DFT results

- CdGa4As4Se in R3m: r2SCAN largest linear electro-optic coefficient 3.69 pm/V, (n³r)_max 134 pm/V, maximum n³r/ε with ε along the applied field 10.0 pm/V
- Sr3Ga3Ge2TaO14 in P321: r2SCAN largest linear electro-optic coefficient 0.75 pm/V, (n³r)_max 4.52 pm/V, maximum n³r/ε with ε along the applied field 0.39 pm/V